Simulation summary

GaIn3AsSb3 [R3m, rhombohedral], under biaxial strain of -0.8% in the (10-10) plane by PBEsol → a-axis lattice constant 4.478 Å, cell length c 43.46 Å, density 5.682 g cm⁻³, average distance from each atom to its closest neighbor 2.680 Å, min. As–1NN distance 2.624 Å, maximum first-shell bond length around arsenic 2.697 Å
Gd6WO12 (gadolinium tungsten oxide) [R-3, rhombohedral] by HSE06 → calculated minimum direct band gap 4.46 eV
Cu3SbS3 [P212121, orthorhombic] by HSE06 + SOC → intrinsic electrical conductivity divided by the relaxation time at 900 K 6.9e-05 ×10¹⁸ per Ω m s
NaCN [Pnma, orthorhombic] by r²SCAN → frequency of the highest optical mode at Γ in the computed cell 2159 cm-1
amorphous Si62B32Sr6 oxide by r2SCAN+rVV10 (remark: a learned potential made the glass) → density 2.275 g cm⁻³, Young's modulus E 46.122 GPa, mean cation coordination number 3.816, mean bond length ⟨d⟩ 1.650 Å, per-atom formation energy -2.852 eV per atom
ErTl3 [Pm-3m] by r²SCAN → minimum erbium–thallium bond distance d_min 3.33 Å
V-Co-Pt compound VCo2Pt8 [C2/m, monoclinic] by r2SCAN + SOC → magneto-crystalline anisotropy energy density K_MCA 4.68 MJ/m³, magnetic anisotropy energy (MAE) 1.5 meV per magnetic atom, magnetocrystalline anisotropy field μ₀H_A 38 T, dimensionless magnetic hardness (κ) 7.80, theoretical (BH)_max 19 kJ/m³, spin magnetization 0.31 T
Ta-Nb compound Ta8Nb3 [C2/m, monoclinic] by r²SCAN → average atomic basin volume of tantalum from Bader analysis 18.4 Å3, average atomic basin volume of niobium from Bader analysis 17.0 Å3
Y-Rh-Pt-Ga compound Y2RhPt3Ga4 [P-4m2, tetragonal] by r²SCAN → CIELAB lightness L* 78, a* value 1, CIELAB yellow-blue coordinate b* 5, C* (CIELAB color) 5
Hf-Zr-Ni-Bi compound Hf3Zr3NiBi2 [P-62m, hexagonal] by r²SCAN → unsigned quadrupole coupling constant (QCC) of Zr 27.6 MHz, highest NQR transition frequency for Zr 7.51 MHz, principal component of the electric field gradient at the nickel site 5.36 ×10²¹ V/m², EFG asymmetry parameter η at the Ni site 0.00, unsigned quadrupole coupling constant (QCC) of Ni 21.0 MHz, highest NQR transition frequency for Ni 10.5 MHz
La-Pt-Au compound La5Pt4Au [Immm, orthorhombic] by r²SCAN → abs. cross section per particle volume (small sphere in water, 400–700 nm) 24 μm²/μm³, abs. cross section per particle volume (small sphere in water, 700–1350 nm) 4.1 μm²/μm³
Zn2GeSiN4 [P21], Co on Zn's site, site 2a at 0.08 0 0.37 by HSE06 → (+/0) donor level above the valence band 0.64 eV, (+/0) donor level below the conduction band 3.51 eV
Ga2La6ON [Fm-3m, cubic] by r2SCAN+rVV10 → CIELAB lightness L* 81, a* value 5, CIELAB yellow-blue coordinate b* 1, C* (CIELAB color) 5
Ti-Au-In compound Ti4AuIn3 [P4/mmm, tetragonal] by r²SCAN → stiffness matrix element C11 193 GPa, stiffness matrix element C12 57.3 GPa, stiffness matrix element C13 75.7 GPa, stiffness matrix element C33 175 GPa, stiffness matrix element C44 84.0 GPa, stiffness matrix element C66 43.7 GPa
Sc8PdZn2 [C2/m] by r²SCAN → average atomic basin volume of scandium from Bader analysis 15.4 Å3, average atomic basin volume of palladium from Bader analysis 40.3 Å3, average atomic basin volume of zinc from Bader analysis 35.3 Å3
Ba2Ni3O8 (barium nickel oxide) [C2/m, monoclinic] by r2SCAN+U + SOC (remark: The undoped crystal's own electrons and holes change the coefficient by 10 μV/K or more up to 10¹⁸ per cm³ at 600 K and up to 10¹⁹ at 900 K, and the second set's often at heavier doping and lower temperature too. Those values hang on the gap, and on giving electrons and holes the same relaxation time. HSE06 gives these bands a gap of 2.23 eV) → intrinsic electrical conductivity divided by the relaxation time at 600 K 0.0013 ×10¹⁸ per Ω m s, intrinsic electrical conductivity divided by the relaxation time at 900 K 0.040 ×10¹⁸ per Ω m s
Na3RhF6 (sodium rhodium fluoride) [P21/c, monoclinic] by r²SCAN → energy separation between the two highest valence bands 0.00 eV
SnTl2Cl2F4 [C2/m, monoclinic] by r2SCAN+rVV10 → effective mass of electrons 0.77 m₀
Zn2P2S7 [C2, monoclinic], temperature: 300 K by r²SCAN → lattice thermal conductivity along the a axis within a single 100 nm grain 3.0 W/mK, κ_L ∥ b (within one 100 nm grain) 2.0 W/mK, c-axis κ_ph within one 100 nm crystallite 2.4 W/mK
CrSO4·3H2O [Cc, monoclinic] by r2SCAN+U and HSE06 → max. thickness-shear k² 3.9 %, maximum e_31,f of a clamped film 0.24 C m⁻², maximum energy harvesting figure of merit 1.1 GPa
V-Mn-Ir compound VMnIr6 [P4/mmm, tetragonal] by r2SCAN + SOC → magneto-crystalline anisotropy energy density K_MCA 0.59 MJ/m³, magnetic anisotropy energy (MAE) 0.41 meV per magnetic atom, spin magnetization 0.31 T
Ba3NiRu2O9 (barium nickel ruthenium oxide) [P-3m1, trigonal] by r2SCAN+U → minimum ruthenium–oxygen bond distance d_min 1.92 Å, minimum nickel–oxygen bond distance d_min 2.09 Å, minimum barium–oxygen bond distance d_min 2.83 Å
C13H12ClNO [P-1, triclinic] by r2SCAN+rVV10 → energy above hull (E_hull) 221 meV per atom, atomisation energy per atom 5.01 eV per atom, density 1.43 g cm⁻³
Gd2SiO5 [C2/c] by r²SCAN → stiffness matrix element C11 188 GPa, stiffness matrix element C12 49.2 GPa, stiffness matrix element C13 72.2 GPa, stiffness matrix element C22 149 GPa, stiffness matrix element C23 12.5 GPa, stiffness matrix element C33 192 GPa
chalcopyrite AlGaAs2, self-localized hole by r²SCAN (remark: no self-trapped carrier was found) → polaron binding energy 0.00 eV
Nb-Co-Al compound Nb3Co2Al3 [P-62m, hexagonal], in the unit cell of Nb3Co2In3 by r²SCAN (remark: without LO-TO splitting) → ω_max(Γ) 254 cm-1
Sr-Ca-Mg compound SrCa14Mg [P4/mmm, tetragonal] by r²SCAN → real dielectric function ε_1(633 nm) -9.7, optical dielectric constant (imaginary part, 633 nm) 4.1
Cu2HfSe3 (copper hafnium selenide) [C2/m, monoclinic], Se interstitial, growth conditions most conducive to defect formation by r2SCAN with HSE06 band edges (remark: further charges may be stable) → formation energy ΔE_f with the Fermi level at the center of the bandgap 2.14 eV
CrRh2O6 (chromium rhodium oxide) [P42/mnm, tetragonal] by r²SCAN → Curie temperature 250 K, magnetic ordering temperature in the mean-field approximation 333 K, Weiss constant θ 333 K, spin wave (SW) bandwidth W_SW 134 meV
CaInSe2 [Fd-3m] by r2SCAN+rVV10, from the Fermi surface → mean intraband plasma frequency 2.01 eV
Sn2BiTe (tin bismuth telluride) [I41/amd, tetragonal] by r2SCAN+rVV10 → unscreened plasma energy of the conduction electrons 6.02 eV, lowest bare plasma energy over all polarisations 5.97 eV, lowest plasmon energy ħω_pl 14.49 eV, plasmonic figure of merit −ε′/ε″ at 633 nm 0.94, absorptance averaged over the solar spectrum in the opaque limit 22 %, visible transmittance T_vis at a film thickness of 10 nm 13 %
UMn2Ge2 (uranium manganese germanide) [I4/mmm, tetragonal] by r²SCAN → U-projected spin moment magnitude from a calculation with spin-orbit coupling 2.37 Bohr magnetons, Mn-projected spin moment magnitude from a calculation with spin-orbit coupling 3.53 Bohr magnetons